First-principles data

Task: estimate the DFT (r2SCAN) result for BaZn2SnGe (I4mm).
Answer: Drude plasma frequency 3.39 eV, √⟨v_F²⟩ 7.76 ×10⁵ m/s, resistivity–mean free path product (ρλ) 35.0 ×10⁻¹⁶ Ω m², minimum unscreened plasma frequency 2.64 eV, Drude plasma energy (maximum over directions) 3.71 eV and ρ0λ along the best axis 30.4 ×10⁻¹⁶ Ω m²

Q: What does DFT (r2SCAN) give for Ta6VFe5 (Cmmm)?
A: The Drude plasma frequency is 3.66 eV, the √⟨v_F²⟩ is 3.16 ×10⁵ m/s, the resistivity–mean free path product (ρλ) is 12.7 ×10⁻¹⁶ Ω m², the minimum unscreened plasma frequency is 3.52 eV, the Drude plasma energy (maximum over directions) is 3.73 eV and the ρ0λ along the best axis is 12.0 ×10⁻¹⁶ Ω m².

Task: estimate the DFT (r2SCAN) result for BaZnAm2S5 (I4/mcm).
Answer: Drude plasma frequency 0.75 eV, √⟨v_F²⟩ 0.93 ×10⁵ m/s, resistivity–mean free path product (ρλ) 88.6 ×10⁻¹⁶ Ω m², minimum unscreened plasma frequency 0.68 eV, Drude plasma energy (maximum over directions) 0.87 eV and ρ0λ along the best axis 64.8 ×10⁻¹⁶ Ω m²

Task: estimate the DFT (r2SCAN) result for Ir3PtGa4 (P4/mmm).
Answer: Drude plasma frequency 5.96 eV, √⟨v_F²⟩ 9.62 ×10⁵ m/s, resistivity–mean free path product (ρλ) 13.9 ×10⁻¹⁶ Ω m², minimum unscreened plasma frequency 5.60 eV, Drude plasma energy (maximum over directions) 6.63 eV and ρ0λ along the best axis 11.5 ×10⁻¹⁶ Ω m²

Q: What does DFT (r2SCAN) give for LaPt4In (F-43m)?
A: The Drude plasma frequency is 3.22 eV, the √⟨v_F²⟩ is 3.98 ×10⁵ m/s and the resistivity–mean free path product (ρλ) is 20.1 ×10⁻¹⁶ Ω m².

Task: estimate the DFT (r2SCAN) result for Pt6ZnBi (P4/mmm).
Answer: Drude plasma frequency 2.77 eV, √⟨v_F²⟩ 3.10 ×10⁵ m/s, resistivity–mean free path product (ρλ) 21.3 ×10⁻¹⁶ Ω m², minimum unscreened plasma frequency 2.64 eV, Drude plasma energy (maximum over directions) 2.83 eV and ρ0λ along the best axis 20.3 ×10⁻¹⁶ Ω m²

Q: What does DFT (r2SCAN) give for Mn2RhSi (F-43m)?
A: The Drude plasma frequency is 3.15 eV, the √⟨v_F²⟩ is 2.55 ×10⁵ m/s and the resistivity–mean free path product (ρλ) is 13.6 ×10⁻¹⁶ Ω m².

Task: estimate the DFT (r2SCAN) result for Nb3Ni (Cmmm).
Answer: Drude plasma frequency 6.10 eV, √⟨v_F²⟩ 5.36 ×10⁵ m/s, resistivity–mean free path product (ρλ) 7.59 ×10⁻¹⁶ Ω m², minimum unscreened plasma frequency 5.03 eV, Drude plasma energy (maximum over directions) 7.18 eV and ρ0λ along the best axis 5.33 ×10⁻¹⁶ Ω m²

Q: What does DFT (r2SCAN) give for Ti4Nb2Al3C3 (C2/c)?
A: The Drude plasma frequency is 2.90 eV, the √⟨v_F²⟩ is 3.44 ×10⁵ m/s, the resistivity–mean free path product (ρλ) is 22.0 ×10⁻¹⁶ Ω m², the minimum unscreened plasma frequency is 2.82 eV, the Drude plasma energy (maximum over directions) is 2.96 eV and the ρ0λ along the best axis is 19.6 ×10⁻¹⁶ Ω m².

Task: estimate the DFT (r2SCAN) result for BaSrCa2Ni (P4/mmm).
Answer: Drude plasma frequency 2.49 eV, √⟨v_F²⟩ 3.74 ×10⁵ m/s, resistivity–mean free path product (ρλ) 33.1 ×10⁻¹⁶ Ω m², minimum unscreened plasma frequency 2.45 eV, Drude plasma energy (maximum over directions) 2.56 eV and ρ0λ along the best axis 31.1 ×10⁻¹⁶ Ω m²

Task: estimate the DFT (r2SCAN) result for RhZnAl3 (P21/c).
Answer: Drude plasma frequency 0.55 eV, √⟨v_F²⟩ 2.81 ×10⁵ m/s, resistivity–mean free path product (ρλ) 497 ×10⁻¹⁶ Ω m², minimum unscreened plasma frequency 0.26 eV, Drude plasma energy (maximum over directions) 0.78 eV and ρ0λ along the best axis 269 ×10⁻¹⁶ Ω m²

Task: estimate the DFT (r2SCAN) result for ScV6Ge6 (P6/mmm).
Answer: Drude plasma frequency 2.31 eV, √⟨v_F²⟩ 3.78 ×10⁵ m/s, resistivity–mean free path product (ρλ) 36.5 ×10⁻¹⁶ Ω m², minimum unscreened plasma frequency 2.01 eV, Drude plasma energy (maximum over directions) 2.45 eV and ρ0λ along the best axis 33.0 ×10⁻¹⁶ Ω m²